First-principles data

DFT-r2SCAN gives the (10-10) surface of Hf3RhPd2Al3 [P-62m] (12.4 Å film) a mean NN distance of 2.616 Å, a film thickness measured between the outermost atomic centers of 10.58 Å and a minimum atomic pair distance r_min of 2.519 Å. DFT-r2SCAN predicts that orthorhombic Dy2 Tl1 [Pmmn, No. 59] has a total magnetic moment without the 4f contribution of 0.88 μB per formula unit, a magnetisation excluding the 4f contribution of 0.12 T and a Fermi-level spin polarization in percent (4f moments excluded) of 52. DFT-r2SCAN gives tetragonal Ca2 Li1 N4 Np1 [I4/mmm, No. 139] a conduction-band effective mass parallel to the ab plane of 7.4 m_0 and a me* along c of 5.2 m_0. r²SCAN+rVV10 predicts that orthorhombic N2 Nd4 Te3 [Pnma, No. 62] (T/K = 600) has a κL,a of 0.58 W/mK, a κL along b of 1.0 W/mK and a lattice thermal conductivity along the c axis of 0.63 W/mK. DFT-r2SCAN gives tetragonal B1 Hf5 N4 [I4/m, No. 87] a modulus of rigidity (G) of 181 GPa and a Young modulus of 439 GPa. DFT-r2SCAN gives triclinic Cr1 O10 Pa4 [P-1, No. 2] a total DOS at the Fermi energy calculated with SOC of 0.64 per eV per atom. DFT-PBEsol predicts that hexagonal Cu1 Ge1 La1 [P-6m2, No. 187] (-0.75% (0001) biaxial strain) has a computed electronic band gap of 0.00 eV. PBE0 gives Si_Al-Hf_Al in wurtzite aluminium nitride a transition level ε(2+/1+) measured from the VBM of 4.71 eV, a transition level ε(1+/0) measured from the VBM of 5.03 eV and a transition level ε(0/1-) measured from the VBM of 5.30 eV. r²SCAN+U predicts that monoclinic C1 Cr1 F5 O3 Sr2 [P21/c, No. 14] has an electric field gradient Vzz at Cr of 0.59 ×10²¹ V/m², an EFG asymmetry parameter η at the Cr site of 0.25, a magnitude of e²qQ/h at the Cr site of 2.15 MHz, a Cr NQR frequency ν_NQR (highest line) of 1.08 MHz, an electric field gradient Vzz at C of 2.98 ×10²¹ V/m² and an EFG asymmetry parameter η at the C site of 0.11. DFT-r2SCAN gives matlockite-type praseodymium oxide chloride (T/K = 600) a κL,a of 3.7 W/mK, a κL along b of 3.7 W/mK and a lattice thermal conductivity along the c axis of 1.1 W/mK. r²SCAN+rVV10 predicts that trigonal Ba1 Br6 Cd1 Hg1 [P312, No. 149] has an effective mass of electrons of 0.53 m_0. DFT-r2SCAN predicts that monoclinic Fe5 Hf1 P3 [P21/m, No. 11] has a net spin moment μS from a spin-orbit calculation of 4.91 μB per formula unit.